crystal & space group & functional & remark & result \\
\hline
PdSn4 & Ccce & MACE-MPA-0 (machine-learned potential) & - & conventional cell volume 492.5 Å³; number of atoms in the cell 20 \\
monoclinic Ge1 Mg2 N4 Sn1 & Pc & PBE+D3(BJ) & - & conventional cell volume 207.2 Å³; number of formula units Z 2 \\
NbTi5C6 & P-3m1 & SG4 & - & conventional cell volume (12 atoms) 120.9 Å³ \\
triclinic Ba4 Cd1 & P-1 & HSE06 & - & conventional cell volume 275.4 Å³; number of formula units Z 1; volume per atom 55.09 Å³ \\
hexagonal Al1 Ga1 In2 Se6 & P-6m2 & vdW-DF-C09 & - & conventional cell volume 248.3 Å³; number of formula units Z 1 \\
Ag2Al2SO3 & Pc & MACE-MPA-0 (machine-learned potential) & - & conventional cell volume (Z = 2) 239.9 Å³ \\
tetragonal anhydrous calcium sulfate & I4₁/amd & PBE & - & conventional cell volume 310.1 Å³; number of formula units Z 4 \\
tetragonal Co5 Rh4 & I4/mmm & MACE-MPA-0 (machine-learned potential) & - & conventional cell volume 227.8 Å³; number of atoms in the cell 18 \\
tetragonal Cu6 O8 Ta1 & I422 & r²SCAN & - & conventional cell volume (Z = 2) 381.0 Å³ \\
YMgFe4 & F-43m & r²SCAN & - & conventional cell volume 376.1 Å³; number of formula units Z 4 \\
Fe3Zn3As4 & C2/m & r2SCAN+rVV10 & - & conventional cell volume 631.2 Å³; number of atoms in the cell 40 \\
Ti3Ga2 & P4/mbm & PBEsol & - & conventional cell volume 159.9 Å³; number of atoms in the cell 10; volume per atom 15.99 Å³ \\
orthorhombic sodium pentafluoroantimonate & P2₁2₁2₁ & r²SCAN & - & conventional cell volume 486.1 Å³; number of atoms in the cell 32; volume per atom 15.19 Å³ \\
rutile SnO2 & P42/mnm & r²SCAN & - & conventional cell volume (6 atoms) 72.54 Å³ \\
trigonal Pd3 S8 V2 & P-3m1 & rVV10 & - & conventional cell volume (13 atoms) 299.1 Å³ \\
LiZnP & Cmc21 & MACE-MPA-0+D3(BJ) (machine-learned potential) & - & conventional cell volume 175.8 Å³; number of atoms in the cell 12 \\
Y3Au2Cd3 & P-62m & PBEsol & - & conventional cell volume (8 atoms) 185.6 Å³; volume per atom 23.20 Å³ \\
orthorhombic Co1 Cu1 Nb1 & Imma & PET-OMat-S (machine-learned potential) & - & conventional cell volume (Z = 4) 159.6 Å³; volume per atom 13.30 Å³ \\
trigonal Ga1 In1 N3 Sc1 & P3m1 & PET-OMat-S+D3(BJ) (machine-learned potential) & - & conventional cell volume (6 atoms) 66.99 Å³ \\
orthorhombic Ga1 Na1 Sb4 & F222 & r2SCAN+rVV10 & - & conventional cell volume 763.0 Å³; number of formula units Z 4 \\
KCoO2 & P4/nmm & rev-vdW-DF2+U & not the ground state & conventional cell volume (Z = 2) 114.8 Å³ \\
rhombohedral Mg1 Sn1 Te2 & R-3m & PBEsol & - & conventional cell volume (hexagonal axes) 344.4 Å³; number of atoms in the cell 12 \\
Rb2GeCl6 & Fm-3m & r2SCAN+rVV10 & - & conventional cell volume (Z = 4) 947.5 Å³ \\
tetragonal aluminium monoxycarbide & P-4m2 & SCAN+rVV10 & - & conventional cell volume 43.93 Å³; number of atoms in the cell 4; volume per atom 10.98 Å³ \\
GaNb4S8 & F-43m & LAK & - & conventional cell volume 1058 Å³; number of formula units Z 4 \\
tetragonal ordered HgS₀.₅Se₀.₅ & I-42d & Stillinger-Weber (force field) & - & conventional cell volume (16 atoms) 425.3 Å³; volume per atom 26.58 Å³ \\
rhombohedral Mg1 S4 Zn3 & R3m & PBEsol & - & conventional cell volume (hexagonal axes) 480.8 Å³; number of formula units Z 3 \\
CdMg3S4 & I-42m & r²SCAN & - & conventional cell volume 371.8 Å³; number of formula units Z 2; volume per atom 23.24 Å³ \\
orthorhombic Ba1 Hf1 Se3 & Cmc2₁ & r2SCAN+rVV10 & - & conventional cell volume (20 atoms) 559.8 Å³ \\
P & P63/mmc & optB86b-vdW & - & conventional cell volume 149.0 Å³; number of atoms in the cell 10; volume per atom 14.90 Å³ \\
orthorhombic titanium orthosilicate & Cmmm & PBEsol+U & - & conventional cell volume 109.6 Å³; number of atoms in the cell 12 \\
Sc₂SnC MAX phase & - & r²SCAN & - & conventional cell volume (Z = 2) 145.9 Å³ \\